Simulation summary

Crystal; Symmetry; Theory; Remark; Result
ZrMoW; Imma; r2SCAN; -; unit cell volume (Z = 4) 221.1 Å³
ZrSnC2; P-4m2; MACE-MPA-0 (machine-learned potential); -; "unit cell volume 65.00 Å³; number of formula units Z 1"
TaWAs3; C2/m; PET-OMat-S (machine-learned potential); -; unit cell volume (20 atoms) 371.9 Å³
BaIrGeO6; P312; PBEsol; "not the ground state; doubtful"; "unit cell volume (9 atoms) 129.8 Å³; volume per atom 14.43 Å³"
RhV2; Fd-3m; PBEsol; -; unit cell volume (Z = 8) 310.4 Å³
NiFeSi2; P2_1; r2SCAN; -; unit cell volume (8 atoms) 86.08 Å³
Hg3Y; P6_3/mmc; r2SCAN; -; "unit cell volume 187.0 Å³; number of formula units Z 2"
InZn3Si; Pm; r2SCAN; -; "unit cell volume 1447 Å³; number of formula units Z 16; volume per atom 18.09 Å³"